monoclinic InGeS3 (space group C2/m, #12) | r²SCAN+rVV10 | EFG tensor eigenvalue Vzz for In: -12.2 ×10²¹ V/m² | EFG asymmetry parameter η at the In site: 0.01 | magnitude of the In quadrupole coupling constant: 229 MHz | highest In NQR frequency: 38.1 MHz | EFG tensor eigenvalue Vzz for Ge: -1.84 ×10²¹ V/m² | EFG asymmetry parameter η at the Ge site: 0.29
tetragonal NiSnTaO6 (space group P42nm, #102) | r²SCAN+U | EFG tensor eigenvalue Vzz for Ta: -26.2 ×10²¹ V/m² | EFG asymmetry parameter η at the Ta site: 0.20 | magnitude of the Ta quadrupole coupling constant: 2008 MHz | highest Ta NQR frequency: 428 MHz
AgMo3O6(PO4)2 (space group P21/m) | r²SCAN+U | EFG tensor eigenvalue Vzz for Ag: -0.77 ×10²¹ V/m² | EFG asymmetry parameter η at the Ag site: 0.24
orthorhombic BaAg3In3 (space group Pmmn, #59) | r²SCAN | EFG tensor eigenvalue Vzz for Ba: -0.77 ×10²¹ V/m² | EFG asymmetry parameter η at the Ba site: 0.51 | magnitude of the Ba quadrupole coupling constant: 4.41 MHz | highest Ba NQR frequency: 2.30 MHz